| compound | symmetry | theory | net magnetic moment μ [μB per atom] |
|---|---|---|---|
| Zr4InC2 | Cmcm | r2SCAN | 0.00 |